formula, symmetry, system, theory, result
wolframite-type ScTaO4, P2/c, -, DFT (PBEsol), "lowest optical phonon frequency at Γ (imaginary shown as negative) 112.7 1/cm; relative permittivity εr (electronic contribution, averaged over directions) 5.107; long-wavelength index of refraction (isotropic average) 2.260"
CdGeN2 (cadmium germanium nitride), I-4m2, -, HISS, lowest optical phonon frequency at Γ (imaginary shown as negative) 77.55 1/cm
Hf2ZnN, R-3m, +1.2% biaxial strain in the (0001) plane, DFT (PBEsol), lowest optical phonon frequency at Γ (imaginary shown as negative) 114.9 1/cm
Sr2RuGa, R3m, -, SevenNet-l3i5 (machine-learned potential), lowest optical phonon frequency at Γ (imaginary shown as negative) 61.03 1/cm
Ba3Sc2Cu2O5Se2, I4/mmm, -, r2SCAN meta-GGA, "lowest optical phonon frequency at Γ (imaginary shown as negative) 20.26 1/cm; relative permittivity εr (electronic contribution, averaged over directions) 5.634; long-wavelength index of refraction (isotropic average) 2.374"
In3GaAl2N6, P3m1, -1.2% biaxial strain in the (0001) plane, r2SCAN meta-GGA, lowest optical phonon frequency at Γ (imaginary shown as negative) 53.09 1/cm
Heusler Co2MnSb, -, -, HSE06 hybrid DFT, lowest optical phonon frequency at Γ (imaginary shown as negative) 194.3 1/cm
hexagonal-diamond germanium, P63/mmc, "+2.4% biaxial strain in the (11-20) plane, other dimensions held", SevenNet-l3i5 (machine-learned potential), lowest optical phonon frequency at Γ (imaginary shown as negative) 66.70 1/cm